DFT results

1. GaZn2O2N (Cmc21): r²SCAN+rVV10 bulk modulus 164 GPa
2. Pt5Y2Si2 (P4/mmm): DFT (r2SCAN) shear modulus 58.1 GPa, Young's modulus 156 GPa, Poisson ratio 0.34, density 13 g/cm³, hydrostatic bulk modulus 166 GPa, universal anisotropy index 0.67
3. magnesium orthogermanate (Fd-3m), Ge 3d5/2 XPS peak: hybrid DFT (HSE06) binding energy from the valence band top 28.38 eV
4. MgBaAsO4F (C2/c): DFT (r2SCAN) energy of formation -2.73 eV/atom
5. PtS4F (P-1), p-type conduction: r²SCAN+SOC highest power factor over relaxation time (300 K) 9.1 ×10¹⁰ W/(m K² s), highest power factor over relaxation time (600 K) 18 ×10¹⁰ W/(m K² s), highest power factor over relaxation time (900 K) 24 ×10¹⁰ W/(m K² s)
6. CrBeEr3S7 (P63), 600 K: DFT (r2SCAN) cubic forces at classical thermal displacements percent of harmonic 24, four phonon percent of heat carrying phonons scattering 10, tunnelling percent of conductivity 28
7. C5H9BCl3CuNO3 (Cc): r²SCAN+rVV10 distance to the next valence band of its spin 0.00 eV
8. Sn3NiMg (C2/m): DFT (r2SCAN) resistivity times mean free path along worst axis 34.4 ×10⁻¹⁶ Ω m²